First-principles data

formula  symmetry  method  result
Sn4BiAs2  P1  hybrid DFT (HSE06)  volume of the unit cell (14 atoms) 439.7 Å³; volume per atom 31.40 Å³
CaRuO4  I41/amd, no. 141  DFT (PBEsol)  cell volume 350.0 Å³; number of formula units Z 4
K2Cd2SPo2  C2/m  DFT (r2SCAN)  cell volume V 490.7 Å³; number of formula units Z 2
Sr6As7N  P1, no. 1  r²SCAN+rVV10  cell volume V (14 atoms) 386.5 Å³
C6H7N3OS  P21/c, no. 14  PET-OMAD-S+D3(BJ) (machine-learned potential)  cell volume V 726.1 Å³; number of atoms in the cell 72
rocksalt PbSe  Fm-3m, no. 225  HSEsol  cell volume V 226.5 Å³; number of formula units Z 4
Ti2NiAg  P4mm, no. 99  DFT (PBEsol)  unit cell volume 59.00 Å³; number of formula units Z 1
Ag2Al  Cm  hybrid DFT (HSE06)  unit cell volume (Z = 4) 202.6 Å³